Computed values

According to PBE+U, Gd2Au2Pb [P4/mbm] (remark: another spin order may be lower) has a net moment per formula unit of 14.54 μB.
According to r2SCAN-L, OsSc2LiO6 [P2_1/c, No. 14] (remark: another spin order may be lower) has a net moment per formula unit of 3.0 μB.
According to DFT (r2SCAN), CaLa2Pt3Bi4 [I-42d] has a net moment per formula unit of 0.00 μB.
At the DFT (r2SCAN) level, Cr6C [P4/mmm, No. 123] shows a net moment per formula unit of 1.60 μB.
According to r2SCANh, Ta15Au2Li7O44 [P1, No. 1] has a net moment per formula unit of 0.00 μB.
According to DFT (r2SCAN), NiCuP6 [Pn-3] has a net moment per formula unit of 0.00 μB.
According to r2SCAN+rVV10, SnZn3Cs2P4 [C222, No. 21] has a net moment per formula unit of 0.00 μB.
According to DFT (r2SCAN), Y4Ni3Si [Pmm2] has a net moment per formula unit of 0.00 μB.
According to r2SCAN+rVV10, Cr2TiTe6 [C2/m, No. 12] has a net moment per formula unit of 5.26 μB.
At the DFT (r2SCAN) level, InHgMg [Pnma, No. 62] shows a net moment per formula unit of 0.00 μB.
At the PBEsol+SOC level, NiVEuAs2 [I-4m2, No. 119] (remark: another spin order may be lower) shows a net moment per formula unit of 7.94 μB.
According to DFT (r2SCAN), In3Pd4Y [Im-3m, No. 229] has a net moment per formula unit of 0.00 μB.
At the r2SCAN+rVV10 level, CsIO3 [I-43m] shows a net moment per formula unit of 0.00 μB.
At the DFT (r2SCAN) level, VTi4Te4 [I4/m, No. 87] shows a net moment per formula unit of 0.00 μB.
At the DFT (r2SCAN) level, Fe5La [P6/mmm, No. 191] shows a net moment per formula unit of 12.37 μB.
According to r2SCAN+U, CrFeCuAgO4 [R3m, No. 160] (remark: the magnetic order is undecided) has a net moment per formula unit of 2.0 μB.
According to r2SCAN+U+rVV10, FeTlCl6 [R-3, No. 148] has a net moment per formula unit of 0.00 μB.
At the r2SCAN+U level, gallium orthovanadate [Pmn2_1, No. 31] shows a net moment per formula unit of 0.00 μB.
At the hybrid DFT (HSE06) level, Co2Ir3 [Cmmm, No. 65] (remark: another spin order may be lower) shows a net moment per formula unit of 4.31 μB.
At the DFT (r2SCAN) level, HfCd2BiO6 [R3, No. 146] shows a net moment per formula unit of 0.89 μB.
According to DFT (r2SCAN), T′-phase praseodymium cuprate (remark: 4f moments left out) has a net moment per formula unit of 0.00 μB.
At the PBE+D3(BJ) level, Re2W2Se7Te [P3m1, No. 156] (remark: another spin order may be lower) shows a net moment per formula unit of 0.81 μB.
At the DFT (r2SCAN) level, AuAgCs2O2 [Imm2, No. 44] shows a net moment per formula unit of 0.00 μB.
At the DFT (r2SCAN) level, OsIr [Pmma] shows a net moment per formula unit of 0.00 μB.
At the DFT (r2SCAN) level, Ni5Pt3 [I-4m2, No. 119] (remark: another spin order may be lower) shows a net moment per formula unit of 5.18 μB.
At the DFT (r2SCAN) level, AgCo [P-3m1, No. 164] (remark: another spin order may be lower) shows a net moment per formula unit of 1.88 μB.
At the DFT (r2SCAN) level, Co4Fe3Nb [Im-3m, No. 229] shows a net moment per formula unit of 15.02 μB.
According to DFT (r2SCAN), Ag2HgSnSeS3 [Cm] has a net moment per formula unit of 0.00 μB.
At the r2SCAN+rVV10 level, Bi2TeSe6 [Pnma] shows a net moment per formula unit of 0.00 μB.
At the DFT-PBE level, Fe2ScY4Mg [R-3m, No. 166] (remark: another spin order may be lower) shows a net moment per formula unit of 2.49 μB.
According to DFT (r2SCAN), Sn3AlTi12 [Pmmm, No. 47] has a net moment per formula unit of 12.03 μB.
At the DFT (r2SCAN) level, ScNi5 [F-43m] shows a net moment per formula unit of 2.27 μB.